First-principles data

HfSiO4 glass, oxygen interstitial, site-averaged, electron reservoir at the VBM and atomic reservoir of O2 molecules
functional: r²SCAN
remark: the same calculation in HSE06 failed its lab check; a learned potential made the glass
formation energy (charge +1): 0.44 eV
formation energy (charge 0): 0.70 eV
formation energy (charge -1): 1.98 eV
formation energy (charge -2): 3.26 eV

SnO2 glass, tin-site niobium, mean over sites, EF = EV, reference phases bcc-Nb and grey Sn
functional: r²SCAN
remark: the same calculation in HSE06 failed its lab check; a learned potential made the glass
formation energy (charge +1): -5.73 eV